- Sr$_2$TiOsO$_6$ (strontium titanium osmium oxide) in Fm$\bar{3}$m, cubic: PET-OMat-S (machine-learned potential) unit cell volume 498.7 Å³, number of formula units Z 4
- ScInO$_3$ (scandium indium oxide) in Cm, monoclinic: MACE-MPA-0 (machine-learned potential) unit cell volume 259.8 Å³, number of formula units Z 4
- C6Br3Cl3 in C2/c: rev-vdW-DF2 cell volume 985.3 Å³, number of formula units Z 4
- Al$_2$BiP in R3m, rhombohedral: LDA unit cell volume (hexagonal axes, Z = 3) 299.5 Å³
- GaScN$_2$ (gallium scandium nitride) in P$\bar{3}$m1, trigonal: rev-vdW-DF2 unit-cell volume 98.33 Å³, number of atoms in the cell 8
- K$_2$MoGe$_2$ (potassium molybdenum germanide) in R$\bar{3}$, rhombohedral: r2SCAN unit-cell volume (hexagonal axes, Z = 9) 1318 Å³
- CdF$_2$ (cadmium difluoride) in P6$_2$22, hexagonal: PBEsol volume of the conventional unit cell (Z = 3) 284.4 Å³
- RuPdNi$_2$Ge$_4$ (ruthenium palladium nickel germanide) in Pm, monoclinic: MACE-MPA-0 (machine-learned potential) cell volume 118.9 Å³, number of atoms in the cell 8
- La2Au4Ag3 in Fmmm: MACE-MPA-0 (machine-learned potential) volume of the conventional unit cell (Z = 4) 796.9 Å³
- Cl$_2$PtSb$_2$Zr in P2/m, monoclinic: r2SCAN volume of the conventional unit cell (Z = 1) 154.9 Å³
- NaCuMnTe$_2$ (sodium copper manganese telluride) in P3m1, trigonal: r2SCAN volume of the unit cell (5 atoms) 127.2 Å³
- CoPd in P3m1: PET-OMat-S (machine-learned potential) unit cell volume (Z = 3) 79.94 Å³